Calculated properties

Crystal	Symmetry	Method	Result
O4SiSn	#109	DFT (PBE)	volume of the unit cell 248.6 Å³; number of atoms in the cell 24
Ca2IrLa	#62	r2SCAN meta-GGA	volume of the unit cell 491.8 Å³; number of formula units Z 4
Co2Cu3Ni3	#115	DFT (PBEsol)	cell volume 86.30 Å³; number of atoms in the cell 8
SSeZn2	#166	vdW-DF-cx	conventional cell volume (hexagonal axes, 12 atoms) 207.9 Å³; volume per atom 17.32 Å³
MnO3Sb	#160	MACE-MPA-0 (machine-learned potential)	conventional cell volume (hexagonal axes) 199.0 Å³; number of atoms in the cell 15
Fe4Hf3Ta	#123	WC	cell volume 118.2 Å³; number of formula units Z 1
AsBiCa4Mg2Sb2	#6	PET-MAD-S 1.6 (machine-learned potential)	unit cell volume 287.8 Å³; number of atoms in the cell 10
AsBeLi	#129	r2SCAN meta-GGA	volume of the conventional unit cell (Z = 2) 86.88 Å³
Ge2Ir2Ru5Si2	#156	PET-OMat-S (machine-learned potential)	conventional cell volume (11 atoms) 164.2 Å³; volume per atom 14.92 Å³
ilmenite-type LiO3Ta	-	RPBE	unit cell volume (hexagonal axes, 30 atoms) 357.4 Å³
HgMg3S4	#156	PET-OMat-S (machine-learned potential)	conventional cell volume 192.2 Å³; number of formula units Z 1; volume per atom 24.03 Å³
cubic CZr	-	r2SCAN meta-GGA	volume of the unit cell (8 atoms) 104.6 Å³; volume per atom 13.07 Å³
ScCu5Al7	Imm2	r2SCAN meta-GGA	volume of the unit cell (Z = 2) 369.2 Å³
PdPrSn	#62	r2SCAN meta-GGA	unit-cell volume (Z = 4) 286.8 Å³
Al3AuLa	#107	MACE-MPA-0 (machine-learned potential)	unit cell volume 209.6 Å³; number of formula units Z 2
Ag3Ga2Se6Tl	#82	HSE06 hybrid DFT	unit-cell volume 1272 Å³; number of atoms in the cell 48
Sc2RuSn	P4/mmm	DFT (PBEsol)	volume of the conventional unit cell 75.94 Å³; number of formula units Z 1
Co4Pt2TiNiAl8	Imm2	DFT (PBE)	cell volume 420.2 Å³; number of atoms in the cell 32
AlNaTe2	#72	r2SCAN+rVV10	conventional cell volume 458.7 Å³; number of atoms in the cell 16
CdHgS2	#156	SevenNet-0 (machine-learned potential)	conventional cell volume 107.0 Å³; number of formula units Z 1; volume per atom 26.75 Å³
BaCaSi4	#119	r2SCAN meta-GGA	cell volume V 277.2 Å³; number of formula units Z 2
CoP2PdSr	#67	r2SCAN meta-GGA	volume of the conventional unit cell 358.0 Å³; number of atoms in the cell 20
Ca3Cu6Zn2	Im-3m	r2SCAN meta-GGA	volume of the unit cell 765.6 Å³; number of formula units Z 4
Ti6Ga2N	P-3m1	r2SCAN meta-GGA	unit cell volume (9 atoms) 132.7 Å³
AlCa3CdMg	#139	DFT (PBEsol)	conventional cell volume (24 atoms) 647.5 Å³; volume per atom 26.98 Å³
ScInN2	P4/mmm	DFT (PBEsol)	conventional cell volume (4 atoms) 47.51 Å³
Y3Sc2InP6	P3m1	r2SCAN meta-GGA	volume of the conventional unit cell 254.5 Å³; number of atoms in the cell 12
B3LaO6	#146	r2SCAN meta-GGA	unit-cell volume (hexagonal axes, 30 atoms) 262.2 Å³; volume per atom 8.740 Å³
β-NaFeO2-type GaLiS2	-	r2SCAN meta-GGA	unit cell volume (16 atoms) 321.0 Å³
AuCo2NaO4	#12	DFT (PBEsol)	unit-cell volume (32 atoms) 347.2 Å³; volume per atom 10.85 Å³
AgAuCl5FRb2	#42	HSE06 hybrid DFT	unit cell volume (Z = 4) 1144 Å³; volume per atom 28.61 Å³
spinel CdCr2O4	Fd-3m	vdW-DF2	unit cell volume (56 atoms) 688.2 Å³